{"formula": "CaO6RuSrY", "sg": "Pc, No. 7", "xc": "r2SCAN", "distance to the next valence band of its spin [eV]": 0.00}
{"formula": "Al5Co2", "sg": "P63/mmc, No. 194", "case": "Ne interstitial", "xc": "r2SCAN", "binding energy of one added Ne atom [eV]": -4.70, "volume that one added Ne atom takes up [Å³]": 15.2, "change of the cell's net moment with one Ne atom added [μB]": 0.00}
{"formula": "a-SiO2", "case": "Cu interstitial", "xc": "HSE06", "remark": "this method failed its lab check; a learned potential made the glass; HSE06 spreads holes too much in silica", "standard deviation over sites of the transition level above valence band (+2/+1) [eV]": 0.29, "standard deviation over sites of the transition level above valence band (+1/0) [eV]": 0.19, "standard deviation over sites of the transition level above valence band (0/-1) [eV]": 0.40, "standard deviation over sites of the transition level above valence band (+1/-1) [eV]": 0.16}
{"formula": "BiCZr6", "sg": "R-3, No. 148", "xc": "r2SCAN", "states at the Fermi level per eV per atom of its element (Zr 4d)": 0.49, "states at the Fermi level per eV per atom of its element (C 2p)": 0.076, "states at the Fermi level per eV per atom of its element (Bi 6s)": 0.006, "states at the Fermi level per eV per atom of its element (Bi 6p)": 0.047}
{"formula": "Cs2PdSb2", "sg": "Cmcm, No. 63", "case": "mobile holes (h⁺)", "xc": "r²SCAN + spin-orbit coupling", "remark": "The undoped crystal's own electrons and holes change the coefficient by 10 μV/K or more up to 10¹⁹ per cm³ at 900 K, and the second set's often at heavier doping and lower temperature too. Those values, of which some even have their sign reversed, hang on the gap, and on giving electrons and holes the same relaxation time. HSE06 gives these bands a gap of 1.23 eV", "highest power factor over relaxation time (300 K) [×10¹⁰ W/(m K² s)]": 13, "highest power factor over relaxation time (600 K) [×10¹⁰ W/(m K² s)]": 20, "highest power factor over relaxation time (900 K) [×10¹⁰ W/(m K² s)]": 25}
{"formula": "CmPt2", "sg": "Fd-3m, No. 227", "case": "(311) slab, a half layer of Pt termination above Cm", "xc": "r2SCAN", "surface energy [J/m²]": 1.6}
{"formula": "As5O14Sc", "sg": "P21/c, No. 14", "case": "no spin", "xc": "r2SCAN", "computed band gap [eV]": 3.3}
{"formula": "As2LaRh", "sg": "R-3m, No. 166", "xc": "r2SCAN", "plasma frequency [eV]": 1.09, "rms Fermi velocity [×10⁵ m/s]": 4.47, "resistivity times mean free path [×10⁻¹⁶ Ω m²]": 213, "lowest plasma frequency [eV]": 0.72, "highest plasma frequency [eV]": 1.24, "resistivity times mean free path along best axis [×10⁻¹⁶ Ω m²]": 175}